| Formula | Space group | Case | Method | Remark | Result |
|---|---|---|---|---|---|
| intermetallic Fe7Co | P-6m2, No. 187 | - | r2SCAN+rVV10 | doubtful: the cells may be in different spin or electronic states, so their differences needn't come from the stated change | density of states within about 0.4 eV of the Fermi level 1.311 states/eV per atom |
| Hf3ZrSi2 (hafnium zirconium silicide) | Fmm2, No. 42 | - | r²SCAN | - | shear modulus 106 GPa; Young's modulus 255 GPa; Poisson ratio 0.20; density 10.1 g/cm³; hydrostatic bulk modulus 144 GPa; universal anisotropy index 0.11 |
| CsSc4As2Te3 | P-6m2, No. 187 | - | r²SCAN | - | bulk modulus 55 GPa |
| Ba2Sr4Er3Nb3O18 | P-3 | no spin | r2SCAN+rVV10 | - | volume 14.2 Å³ per atom |
| intermetallic Nb3Ru(110) slab | Cmcm, No. 63 | 10.4 Å thick layer | r²SCAN | - | work function 3.61 eV |
| Ba8SnO6 (barium tin oxide) | I4/mmm, No. 139 | - | r²SCAN | - | net moment 0.00 μB per atom |
| C10H16CdN2O4S4 | P-1, No. 2 | - | r2SCAN+rVV10 and r2SCAN | - | electron Frohlich coupling 8.67; mean longitudinal polar phonon 24 meV |
| amorphous La2O3 | - | H on O's site, mean over sites, Fermi level at the valence band's top, against H2 molecules and O2 molecules | r²SCAN | the same calculation in HSE06 failed its lab check; a learned potential made the glass | formation energy (charge +1) 1.92 eV; formation energy (charge 0) 5.35 eV; formation energy (charge -1) 8.65 eV |
| K3CeSn2Se6 (potassium cerium tin selenide) | C2/m, No. 12 | - | r2SCAN+rVV10 | - | interband ε2 (3 eV) 5.8; interband ε2 (5 eV) 7.7 |
| CuMg14VO16 (copper magnesium vanadium oxide) | Pmmm, No. 47 | - | r2SCAN+U | - | plasma frequency 0.99 eV; rms Fermi velocity 2.65 ×10⁵ m/s; resistivity times mean free path 138 ×10⁻¹⁶ Ω m²; lowest plasma frequency 0.04 eV; highest plasma frequency 1.71 eV; resistivity times mean free path along best axis 46.4 ×10⁻¹⁶ Ω m² |
| LaAuCuGaSn | Pma2 | 2 + 2 superlattice | GGA-PBEsol | - | volume 20.5 Å³ per atom |
| La2Pd2AsPO2 | P4mm, No. 99 | for T = 600 K | r²SCAN | metallic, and in good metals electrons carry most of the heat; the lattice part leaves out scattering by electrons, so may be too high | lattice thermal conductivity within one 100 nm grain (a) 1.8 W/(m K); lattice thermal conductivity within one 100 nm grain (b) 1.8 W/(m K); lattice thermal conductivity within one 100 nm grain (c) 0.52 W/(m K) |
| WSeTe | P1, No. 1 | - | MACE-MPA-0 (machine-learned potential) | doubtful: it includes the strain energy of another functional's geometry | energy of formation -0.30 eV per atom |
| CaCoB14 (calcium cobalt boride) | Imma, No. 74 | - | r2SCAN shifted to the HSE06 gap | - | theoretical onset above band gap 0.17 eV; onset of direct absorption at 10 per μm 1.98 eV; direct absorption at 589 nm 35 per μm; efficiency of an ideal solar cell 0.5 μm thick by direct absorption 24.8 % |
| intermetallic TaRhZn | P63/mmc, No. 194 | - | r²SCAN | - | reflectance (450 nm) 58 %; reflectance (550 nm) 59 %; reflectance (633 nm) 56 %; reflectance (650 nm) 56 % |
| InV2Cl6 (indium vanadium chloride) | P-31m, No. 162 | - | r2SCAN+U+rVV10 | - | volume 23.4 Å³ per atom |